Computed values

At the r²SCAN+U and HSE06 level, SrFe2(PO4)2 in P21/c shows a position of the strongest infrared absorption band of 1024 cm^-1, a highest infrared intensity among the vibrational modes of 1034 km/mol, a total infrared absorption intensity of 8359 km/mol and a highest LO frequency of the IR-active modes of 1162 cm^-1.

At the DFT-LDA level, Pb2Fe2OS2F2 in I4/mmm shows a net magnetic moment μ of 0.88 μB/atom.

According to r²SCAN with spin–orbit coupling, TiVZn4 in P4/mmm has a mL(Ti) with spins along the a direction of -0.007 μ_B, a mL(V) with spins along the a direction of -0.019 μ_B, an orbital magnetic moment of titanium with spins along the b axis of -0.008 μ_B and an orbital magnetic moment of vanadium with spins along the b axis of -0.022 μ_B.

According to HSE12s+SOC, C11H12FIN4O3 in P1 has a calculated smallest valence-to-conduction band gap at the same k-point of 4.027 eV and a directionally averaged hole effective mass (harmonic mean) of 2.409 m₀.

According to r²SCAN, YbZr2H7 in I4mm has a color coordinate L* of 69, an a* coordinate in CIELAB color space of 3, a CIELAB b* of 2 and a C* value in CIELAB color space of 3.

At the GGA-PBEsol level, Rb2Se5 in C2/m shows a directionally averaged hole effective mass (harmonic mean) of 0.468 m₀, an isotropic shear modulus μ (Hill approximation) of 10.48 GPa, a VRH Young's modulus of 26.43 GPa, a polycrystalline Poisson's ratio ν (Hill average) of 0.261 and an isotropic aggregate VP of 2.683 km/s.

According to r²SCAN+rVV10, BaLaCuS3 in Pnma has a formation enthalpy of -2.00 eV/atom.

According to r²SCAN+rVV10, CsCaErBr6 in P312 has a CBM effective mass of 4.10 m₀.